DFT results

Formula & Theory & Remark & Separation work [J m⁻²] \\
\hline
P6/mmm NbAu2(11-20) on Cmc21 Ca3Ti2O7(100) & r2SCAN+rVV10 & this method failed a lab check: work of separation & 1.49 \\